compound	symmetry	case	method	result	experimental value
reidite-type HfSiO4	-	(110) surface, 2 O termination above HfSi, from the bulk band edges	r2SCAN	surface electron affinity 2.4 eV	-
monoclinic V3LaO9	P21/m	(001) surface, 2 O termination above VO, from the bulk band edges	HSE06	surface electron affinity 4.5 eV	-
rhombohedral WO3	R-3c	(11-26) surface, half a layer of O termination above half a layer of W, half a layer of O and O, from the bulk band edges	r2SCAN	surface electron affinity 7.1 eV	WO3 (P21/c): surface electron affinity = 6.4 eV
orthorhombic ZrCa2S4	Pbam	(010) surface, Ca termination above S, from the bulk band edges	r2SCAN	surface electron affinity 4.0 eV	-
Ga4SbAs3	P-43m	(100) surface, ending in half a plane of SbAs over 2 Ga, from the bulk band edges	HSE06	surface electron affinity 4.3 eV	-
Rb2HOBr	P21/m	(010) surface, 6.6 Å film	HISS	surface electron affinity 1.1 eV	-
trigonal V2Tl4O7	P-3m1	(10-10) surface, 2 Tl termination above O, from the bulk band edges	HSE06	surface electron affinity 2.6 eV	-
Bi2Cu2O2TeSe	P4mm	(101) surface, ending in Te over O, from the bulk band edges	HSE06	surface electron affinity 4.6 eV	-
tetragonal Ag2NaAsO4	I-42m	(100) surface, film 7.4 angstroms in thickness	PBEsol	surface electron affinity 5.3 eV	-
monoclinic Zn2Cs2STe2	C2/m	(110) surface, film 8.2 angstroms in thickness	HSEsol	surface electron affinity 1.4 eV	-
Ag2GeO3	P212121	(011) surface, ending in Ag over half a plane of Ag and O, from the bulk band edges	HSE06	surface electron affinity 4.0 eV	-
orthorhombic Fe2Y2Ba4O11	Pmc21	(010) surface, O termination above 2 O, from the bulk band edges	HSE06	surface electron affinity 3.8 eV	-
GaAl2AsSb2	I-4m2	(100) surface, 6.4 Å film	HISS	surface electron affinity 4.7 eV	-
monoclinic Mg3Te2Se	Cc	(010) surface, Mg termination above Te, from the bulk band edges	r2SCAN+rVV10	surface electron affinity 3.3 eV	-
orthorhombic CdTlBr3	Pnma	(010) surface, film 4.1 angstroms in thickness	r2SCAN	surface electron affinity 2.8 eV	-
trigonal MnTlAsI6	P312	(11-20) surface, film 3.7 angstroms in thickness	PBEsol	surface electron affinity 4.3 eV	-
triclinic ordered Ge0.3125Si0.6875	P1	(010) surface, Ge termination above Si and Si, from the bulk band edges	r2SCAN	surface electron affinity 4.2 eV	-
NiO2	-	atomically thin sheet, 2L, θ = 0°, O aligned over a deeper O atom	HSE06+D3	electron affinity 6.8 eV	-
Ni3V2O8	Cmce	(010) surface, ending in half a plane of NiO2 over NiVO2, from the bulk band edges	HSE06	surface electron affinity 3.4 eV	-
tetragonal SnCs2Cl4Br2	I4/mmm	(100) surface, film 11.3 angstroms in thickness	N12	surface electron affinity 4.3 eV	-
triclinic Nb2Cu3O8	P-1	(001) surface, half a layer of Cu termination above O, from the bulk band edges	HSE06	surface electron affinity 4.9 eV	-
monoclinic MgNaRbO2	C2/c	(001) surface, film 4.6 angstroms in thickness	PBEsol	surface electron affinity 1.8 eV	-
Sb2Te3	Fdd2	(110) surface, 9.5 Å film	PBEsol	surface electron affinity 4.0 eV	-
Zn8TeSe7	F-43m	(110) surface, ending in Zn4TeSe3 over Zn4Se4, from the bulk band edges	HSE06	surface electron affinity 4.0 eV	-